Zr2PtNiGe2 [R3m] was studied in PBEsol, where its electron effective mass equals 1.30 m₀.

Within HSE06, the N_O defect (site 1 of 3) in BaPbHf₂O₆ [Imm2] (sublattice concentration 1/18) (remark: doubtful: the step to a band edge, which was taken from another method's bands, may not hold here) is found to have a calculated energy of the lowest unoccupied state relative to the highest occupied state of 1.264 eV.

Within a dielectric-dependent hybrid with spin–orbit coupling, the Sr₀.₅Pb₀.₅SnO₃/BaSn₀.₂₅Ti₀.₇₅O₃ interface, strained to GdScO₃ (001) is found to have a hole barrier from Sr₀.₅Pb₀.₅SnO₃ into BaSn₀.₂₅Ti₀.₇₅O₃ of 0.537 eV, a calculated band gap of Sr₀.₅Pb₀.₅SnO₃ of 3.392 eV and a calculated band gap of BaSn₀.₂₅Ti₀.₇₅O₃ of 3.521 eV.

Within PBEsol, the Au_Ag defect (13-fold site) in Ag₄CuIn [P4/mmm] (sublattice concentration 1/16) is found to have a density of states N(E) averaged over approximately EF ± 0.4 eV of 0.296 states/eV per atom.

Within r2SCAN, SrZnGe [P-6m2] is found to have an average volume of strontium atoms by Bader partitioning of 20.4 Å^3, an average volume of zinc atoms by Bader partitioning of 22.0 Å^3 and an average volume of germanium atoms by Bader partitioning of 31.5 Å^3.

N-type conduction in CdC₁₀N₂H₈I₂ [Cmmm] was studied in r²SCAN with spin–orbit coupling, where its S (900 K, doping 1e+18 cm⁻³) equals -740 uV/K, its S (900 K, doping 1e+19 cm⁻³) equals -542 uV/K, its S (900 K, doping 1e+20 cm⁻³) equals -344 uV/K and its S (900 K, doping 1e+21 cm⁻³) equals -139 uV/K.

Within r²SCAN+rVV10, La4PTe2Se [P2/m] is found to have a density of states at the Fermi level of 0.45 per eV per atom.

Ca₂SbI [P3m1] (in the Ca₂BiI lattice) was studied in PBEsol, where its static dielectric constant ε0 equals 10.1.

SrWF₆ [R-3] was studied in r²SCAN+U, where its Js equals 0.17 T.

Pu(PO₄)F [Pnma] was studied in r²SCAN shifted to the HSE06 gap, where its static refractive index n(0) equals 1.85, its ε∞ equals 3.42, its RI at 589 nm equals 1.91, its Δn (long-wavelength limit) equals 0.098, its birefringence value (Δn) at λ = 589 nm equals 0.123 and its Abbe value equals 14.

Within r²SCAN+U, Ce2Ge3O9 [P-1] is found to have a nearest-neighbour bond length d(Ge–O) of 1.72 Å and a nearest-neighbour bond length d(Ce–O) of 2.29 Å.

Rh₂O₃ [Pbca] was studied in r2SCAN, where its lattice thermal conductivity κa at 300 K from r2SCAN BTE calculations equals 49.86 W/(m·K), its lattice thermal cond. κ_latt ∥ b (T = 300 K, r2SCAN, Boltzmann eq.) equals 41.91 W/(m·K), its c-axis phonon thermal conductivity κph at T = 300 K (Boltzmann transport equation, r²SCAN meta-GGA) equals 31.75 W/(m·K), its cutoff MFP giving half of the total lattice thermal conductivity at 300 K by the BTE with the r2SCAN meta-GGA equals 151.8 nm, its κL (avg., isotopically pure, 300 K, r2SCAN-BTE) equals 41.69 W/(m·K) and its r2SCAN BTE 4ph share of heat-carrying phonon scattering at T = 300 K equals 1.6 %.

Within r2SCAN, BaZrWO₆ [P-31c] is found to have an E(VB) − E(VB−1) of 0.18 eV.

The Sc_Mg defect in Mg₃As₂ [Ia-3] was studied in r²SCAN with HSE06 band edges (remark: further charges may be stable), where its spectral width of the emission at T = 300 K (h⁺ capture, initial q = 0) equals 0.24 eV.

Within r²SCAN+rVV10, Na2PrAsSeS3 [P21] is found to have a theoretical density of 3.76 g/cm³ and a decomposition energy (negative if stable) of 48 meV per atom.

Ba₇PdAu₄ [Cm] was studied in r2SCAN, where its nearest-neighbour bond length d(Ba–Pd) equals 3.17 Å and its nearest-neighbour bond length d(Ba–Au) equals 3.25 Å.

ZnMnTi₂O₆ [R3] was studied in Meep, on r²SCAN+U with the gap of HSE06, where its extinction ratio of the wire-grid polariser at a wavelength of 248 nm equals 17.1 dB and its wire grid polarizer transmission (248 nm) equals 53 %.

Within r²SCAN shifted to the HSE06 gap with spin–orbit coupling, Ag₂BiScS₄ [P2/m] is found to have a calculated absorption onset energy minus bandgap of 0.77 eV, a direct-transition absorption onset at α = 10 × 10⁴ cm⁻¹ of 2.19 eV, a direct absorption coefficient at 589 nm of 3.3 per μm and a theoretical maximum power conversion efficiency of a 0.5 μm thick solar cell from direct absorption of 12.5 %.

Within r2SCAN, Y₂Rh₅Zn₂In [P4/mbm] is found to have a real part of the relative permittivity at 633 nm of -5.5 and an ε″(633 nm) of 17.

Within r2SCAN, the Ag_Hg defect in stannite-type Cu₂HgSiTe₄ (sublattice concentration 1/5) (remark: doubtful) is found to have an energy of substitution of 0.05 eV.

Within r2SCAN, PdGeF₆ [R-3] (remark: without LO-TO splitting) is found to have a maximum zone-center phonon frequency (no LO-TO splitting) of 639 cm-1.

Within r2SCAN, BaNdInO₄ [P2₁/c] (remark: 4f levels left out) is found to have an E_hull of 0.0 meV per atom and a theoretical density of 6.83 g/cm³.

Within r2SCAN, Sb₂As₂Te₉ [C222₁] (ISPIN = 1) is found to have a mean atomic volume of 34.0 Å3/atom.

Within r2SCAN, BaMg₁₂Au₆ [R-3m] is found to have a CIELAB lightness L* of 89, a CIELAB a* (+ red, − green) of -1, a b* (CIELAB color) of 1 and a CIELAB chroma of 2.